DFT results

crystal  symmetry  theory  result  experiment
Li$_2$PtS$_2$  Immm, No. 71  r2SCAN+D4  density ρ 5.04 g/cm³; energy above the convex hull of competing phases 134 meV per atom  -
Cs2KSb  F-43m  r2SCAN meta-GGA  density ρ 3.95 g/cm³; energy above the convex hull of competing phases 19 meV per atom; cohesion energy 1.73 eV per atom  -
LiAc(SO$_4$)$_2$  P$\bar{3}$m1, No. 164  r2SCAN meta-GGA  density ρ 4.40 g/cm³; energy above the convex hull of competing phases 4 meV per atom; cohesion energy 5.06 eV per atom  -
LuNiP  P$\bar{6}$m2, No. 187  r2SCAN meta-GGA  density ρ 9.18 g/cm³; energy above the convex hull of competing phases -73 meV per atom; cohesion energy 5.42 eV per atom; D(E$_F$) 0.41 per eV per atom  -
UB$_2$C  R$\bar{3}$m, No. 166  r2SCAN meta-GGA  density ρ 9.98 g/cm³; energy above the convex hull of competing phases 1 meV per atom; cohesion energy 6.86 eV per atom; D(E$_F$) 0.27 per eV per atom  -
La$_2$Th$_3$Sn$_3$C  P6$_3$/mcm, No. 193  r2SCAN+rVV10  density ρ 8.80 g/cm³; energy above the convex hull of competing phases -5 meV per atom; cohesion energy 5.83 eV per atom; D(E$_F$) 0.65 per eV per atom  -
RbTlBr$_3$  C2/m, No. 12  r2SCAN+rVV10  density ρ 4.65 g/cm³; energy above the convex hull of competing phases 112 meV per atom; cohesion energy 2.67 eV per atom  -
Ni$_3$Zn  Pm$\bar{3}$m, No. 221  r2SCAN meta-GGA  density ρ 9.10 g/cm³; energy above the convex hull of competing phases 22 meV per atom; cohesion energy 3.96 eV per atom; D(E$_F$) 0.62 per eV per atom  -
Mn3V3O8  C2/m  r2SCAN meta-GGA  density ρ 4.85 g/cm³; energy above the convex hull of competing phases 1 meV per atom; cohesion energy 5.69 eV per atom  -
KCaMn$_2$O$_5$  P4/mmm, No. 123  r2SCAN meta-GGA  density ρ 4.20 g/cm³; cohesion energy 4.92 eV per atom  -
MnSnO2(OH)2  Fdd2  r2SCAN+rVV10  density ρ 5.32 g/cm³; energy above the convex hull of competing phases -18 meV per atom; cohesion energy 4.52 eV per atom  -
Li$_2$HgO$_2$  I4/mmm, No. 139  r2SCAN meta-GGA  density ρ 5.86 g/cm³; energy above the convex hull of competing phases -128 meV per atom; cohesion energy 3.34 eV per atom  -
BaLaBiNiO$_6$  I$\bar{4}$, No. 82  r2SCAN+U  density ρ 7.72 g/cm³; energy above the convex hull of competing phases 38 meV per atom  -
Hg3Ge3Si5O17  P1  r2SCAN meta-GGA  density ρ 4.30 g/cm³; cohesion energy 5.22 eV per atom  -
Rb$_2$Sn$_2$O$_3$  R$\bar{3}$m, No. 166  r2SCAN+rVV10  density ρ 4.78 g/cm³; energy above the convex hull of competing phases -53 meV per atom; cohesion energy 4.07 eV per atom  -
BaTaS$_3$  P6$_3$/mmc, No. 194  HSEsol  density ρ 6.06 g/cm³; energy above the convex hull of competing phases -7 meV per atom  density = 5.8 g/cm³ (hexagonal, BaVS3 type)